Computed values

r2SCAN predicts that zirconium titanium niobium nitride (ZrTi2Nb2N5) (P-6m2, hexagonal) has a unit cell volume of 105.0 Å³, a number of formula units Z of 1 and a volume per atom of 10.50 Å³. PET-OMAD-S (machine-learned potential) gives Cu2HgGeSe2Te2 (Fmm2) a unit cell volume of 812.1 Å³ and a number of formula units Z of 4. PET-OMat-S (machine-learned potential) gives As1 P1 Sc2 (P63/mmc, hexagonal) a unit-cell volume of 160.3 Å³ and a number of formula units Z of 2. rev-vdW-DF2 predicts that cadmium mercury sulfide (CdHgS2) (P21/m, monoclinic) has a cell volume V of 199.0 Å³ and a number of formula units Z of 2. PBEsol gives C40 NbSi2 a unit-cell volume of 129.3 Å³ and a number of atoms in the cell of 9. r2SCAN gives C1 Co2 Ge2 Zr2 (C2/m, monoclinic) a unit-cell volume of 199.9 Å³ and a number of atoms in the cell of 14. r2SCAN predicts that YAg2Tl (Fm-3m) has a conventional cell volume (16 atoms) of 343.7 Å³ and a volume per atom of 21.48 Å³. MACE-MPA-0+D3(BJ) (machine-learned potential) predicts that Bi2 S1 Sb2 Te5 (Pm, monoclinic) has a volume of the unit cell of 316.8 Å³, a number of formula units Z of 1 and a volume per atom of 31.68 Å³. PBEsol gives Ge1 Ni2 Pt2 Si3 (Pm, monoclinic) a unit-cell volume of 219.8 Å³, a number of formula units Z of 2 and a volume per atom of 13.74 Å³. r2SCAN+U predicts that Rb2NaMn3F12 (P-1) has a cell volume (Z = 2) of 539.6 Å³. PBEsol predicts that IrCo3Al4 (P4/mmm) has a cell volume (Z = 1) of 94.60 Å³. r2SCAN+rVV10 predicts that tantalum oxide (TaO) (Pm-3m, cubic) has a unit cell volume (6 atoms) of 74.04 Å³. PET-OMat-S (machine-learned potential) gives B1 ZnTe a unit cell volume (8 atoms) of 193.5 Å³. r2SCAN+rVV10 predicts that barium lead tin sulfide (BaPb2SnS4) (Imma, orthorhombic) has a unit cell volume of 875.2 Å³ and a number of formula units Z of 4. mBEEF predicts that strontium ruthenium silver nitride (Sr2RuAgN) (P4/mmm, tetragonal) has a volume of the conventional unit cell of 113.7 Å³ and a number of formula units Z of 1. rVV10 gives Ge1 Pb1 Se2 (Cm, monoclinic) a conventional cell volume (8 atoms) of 230.7 Å³. r2SCAN+U predicts that marokite (CaMn2O4) has a conventional cell volume (28 atoms) of 306.3 Å³ and a volume per atom of 10.94 Å³. r2SCAN predicts that Cs1 F2 O1 Tl1 (P4/mmm, tetragonal) has a volume of the conventional unit cell (Z = 1) of 91.00 Å³. r2SCAN predicts that Al3TiO6 (P2/c) has a volume of the conventional unit cell of 358.8 Å³, a number of atoms in the cell of 40 and a volume per atom of 8.970 Å³. PBE gives CoCd2TeO6 (Fm-3m) a unit cell volume (Z = 4) of 492.2 Å³. r2SCAN predicts that Au2 K2 S1 Se3 (Amm2, orthorhombic) has a unit cell volume of 434.6 Å³ and a number of formula units Z of 2. PET-MAD-S 1.6 (machine-learned potential) predicts that Ge1 N2 O1 Ti1 (Cm, monoclinic) has a unit cell volume (Z = 4) of 284.6 Å³ and a volume per atom of 14.23 Å³. vdW-DF gives the Ca-Pt-Ga-Al compound CaPtGaAl2 (I4mm, tetragonal) a volume of the conventional unit cell of 204.2 Å³ and a number of formula units Z of 2. SevenNet-0 (machine-learned potential) gives Al2 Co1 Cu2 Pt1 Zr2 (P-4m2, tetragonal) a unit-cell volume of 122.6 Å³, a number of atoms in the cell of 8 and a volume per atom of 15.33 Å³.